{"compound": "high-temperature clinopyroxene LiCrSi2O6", "method": "r2SCAN+U", "energy above hull [meV/atom]": 0.0, "density [g/cm³]": 3.43}